DFT results

Y2ScSbO7 (Imma, #74) | r2SCAN meta-GGA | highest polar longitudinal frequency: 795 cm-1
diindium pentatelluride (I4/m, #87) | r2SCAN and r2SCAN+rVV10 | highest polar longitudinal frequency: 175 cm-1